Be2SeS (I-42d), neutral Be vacancy, Be-rich by DFT-r2SCAN -> formation enthalpy 4.47 eV
Cu2RhBa (R3m), neutral barium monovacancy (VBa), relative to the pure elements, supercell of 32 atoms by r²SCAN+SOC (remark: doubtful: it includes the strain energy of another functional's geometry) -> formation enthalpy 2.97 eV
InLu4N3 (P6_3/mmc), neutral nitrogen monovacancy (VN), N-rich growth conditions by DFT-r2SCAN -> formation enthalpy 4.86 eV
CdS (R3m), neutral sulfur monovacancy (VS) (site 3 of 4), cadmium-rich, 32 atoms/cell by DFT-PBEsol -> formation enthalpy 1.48 eV
Ru2CuO6 (P42/mnm), neutral Cu-on-Ru antisite, 36-atom cell, from the pure elements by DFT-PBEsol -> formation enthalpy 2.67 eV
Al3Ru6Nb2Ti (I4/mmm), neutral ruthenium monovacancy (VRu) (next to 4 Al, 2 Nb and 2 Ti), relative to the pure elements, supercell of 24 atoms by DFT-PBEsol -> formation enthalpy 2.32 eV
Cu2MgIn2S5 (C222), neutral In vacancy, In-rich by DFT-r2SCAN -> formation enthalpy 3.31 eV
orthorhombic NiMnGe (Pnma), neutral manganese monovacancy (VMn), relative to the pure elements, supercell of 24 atoms by MACE-MPA-0 (machine-learned potential) -> formation enthalpy 0.91 eV